DFT results

* MoPt$_{4}$ in No. 87: HSE06 unit cell volume (Z = 2) 150.0 Å³
* YMg$_{4}$Ag in No. 189: r²SCAN unit-cell volume (Z = 3) 410.4 Å³
* Ga$_{3}$N$_{2}$As in No. 156: PBE cell volume V (6 atoms) 93.37 Å³
* Mg$_{2}$Sn$_{7}$As$_{2}$Te$_{8}$ in No. 166: r²SCAN unit cell volume (hexagonal axes, Z = 3) 1788 Å³
* HfGa$_{2}$ in No. 65: r²SCAN unit cell volume (12 atoms) 205.9 Å³
* FrSrSb in No. 129: r2SCANh cell volume (6 atoms) 295.9 Å³
* boron nitride (BN) in No. 187: LDA volume of the conventional unit cell (4 atoms) 34.61 Å³
* TiCoCuAl in No. 216: HSE06 conventional cell volume (Z = 4) 202.8 Å³
* Y3ScGaInN6 in Cm: PBEsol unit-cell volume 303.9 Å³, number of formula units Z 2, volume per atom 12.66 Å³
* PbSnZnTe$_{3}$ in No. 107: r2SCAN+SOC unit cell volume 369.3 Å³, number of atoms in the cell 12
* ScGa$_{2}$AlO$_{6}$ in No. 8: MACE-MPA-0+D3(BJ) (machine-learned potential) cell volume V (Z = 2) 206.5 Å³
* SnPb$_{3}$Se$_{4}$ in No. 221: AM05 unit cell volume 225.6 Å³, number of formula units Z 1
* Fe$_{2}$PtPd in No. 47: SevenNet-0 (machine-learned potential) cell volume V (4 atoms) 55.30 Å³, volume per atom 13.82 Å³
* MgGeZnO$_{3}$ in No. 156: MACE-MPA-0 (machine-learned potential) cell volume V 83.01 Å³, number of atoms in the cell 6, volume per atom 13.84 Å³
* Rb$_{2}$TlGaSe$_{6}$ in No. 8: r²SCAN volume of the unit cell (20 atoms) 614.1 Å³, volume per atom 30.71 Å³
* trifluorosulfonium tetrafluoroborate ((SF$_{3}$)(BF$_{4}$)) in No. 62: r2SCAN+rVV10 unit-cell volume (36 atoms) 443.2 Å³
* ordered In$_{0.5}$Ga$_{0.5}$As$_{0.25}$Sb$_{0.75}$ in No. 25: PET-OMat-S (machine-learned potential) conventional cell volume 252.0 Å³, number of atoms in the cell 8
* Hf3Co4Ge4 in Immm: PBEsol unit cell volume 313.7 Å³, number of atoms in the cell 22
* Ta2W4Mo in R-3m: optPBE-vdW volume of the conventional unit cell (hexagonal axes) 350.7 Å³, number of formula units Z 3
* YAlSi$_{2}$ in No. 164: MACE-MPA-0 (machine-learned potential) unit cell volume (Z = 2) 157.2 Å³, volume per atom 19.65 Å³
* RbLiCrCl$_{6}$ in No. 5: r2SCAN+U+rVV10 unit cell volume 487.4 Å³, number of atoms in the cell 18
* Cu2HgSiTeS3 in Cm: r²SCAN unit-cell volume 340.3 Å³, number of atoms in the cell 16
* ordered Na$_{0.5}$Li$_{0.5}$Ta$_{0.5}$Nb$_{0.5}$O$_{3}$ in No. 146: PBEsol volume of the unit cell (hexagonal axes) 337.5 Å³, number of atoms in the cell 30
* manganese hexafluorotitanate (MnTiF$_{6}$) in No. 148: r2SCAN+rVV10 unit cell volume (hexagonal axes) 307.1 Å³, number of formula units Z 3